DFT results

Task: estimate the r²SCAN+rVV10 result for As₂CeF₂O₆ in P-3m1, No. 164.
Answer: E_above_hull 60 meV atom⁻¹, cohesive energy Ec 4.86 eV/atom and calculated density 4.40 g/cm3

Task: estimate the r²SCAN+rVV10 result for Ag₃TaTe₄ in P-43m, No. 215.
Answer: E_above_hull 0.0 meV atom⁻¹, cohesive energy Ec 3.70 eV/atom, calculated density 6.57 g/cm3 and DFT+SOC formation energy -0.209 eV/atom